Compound  Space group  System  Theory  Remark  Grain-interior phonon thermal conductivity parallel to a at 100 nm grain size [W/(m K)]  b-axis lattice thermal conductivity of a single 100 nm grain [W/(m K)]  Lattice thermal conductivity along the c axis within a single 100 nm grain [W/(m K)]
Sr<sub>6</sub>Sb<sub>2</sub>AsP  P2<sub>1</sub>/c  at 300 K  r2SCAN+rVV10  -  0.53  0.64  0.61
tricalcium uranate  R-3  at 600 K  DFT-r2SCAN  -  2.6  2.6  2.4
bismuth triborate  Pca2<sub>1</sub>  at 600 K  DFT-r2SCAN  -  2.4  2.8  3.9
MgMn2O4  I41/amd  at 600 K  r2SCAN+U  -  7.9  7.9  3.7
ScPSe2S2  P-1  at 300 K  r2SCAN+rVV10  -  2.3  1.7  0.53
LaCr<sub>4</sub>Se<sub>8</sub>  R-3m  at 600 K  DFT-r2SCAN  metallic, and in good metals electrons carry most of the heat; the lattice part leaves out scattering by electrons, so may be too high  1.4  1.4  0.55
Ba2CaBi2  Cmc21  at 600 K  r2SCAN+rVV10  -  0.55  0.37  0.44
InS  R-3m  at 600 K  r2SCAN+rVV10  -  4.3  4.3  0.58
KPr(SeO<sub>4</sub>)<sub>2</sub>  P2<sub>1</sub>/c  at 300 K  DFT-r2SCAN  -  0.63  1.1  1.1
TiSnO<sub>4</sub>  I-4m2  at 300 K  DFT-r2SCAN  -  8.4  8.4  3.3
potassium tetrathiophosphate  Pnma  at 300 K  r2SCAN+rVV10  -  0.53  0.67  0.47
ScInO<sub>3</sub>  R-3  at 600 K  DFT-r2SCAN  -  3.8  3.8  3.4